DFT results

* La4Ga3Ge (Pmm2, No. 25): r2SCAN ρ 6.24 g/cm3, signed distance to the hull of all other phases (positive above) 15 meV/atom, E_coh per atom 4.29 eV/atom, density of states at the Fermi energy 0.62 per eV per atom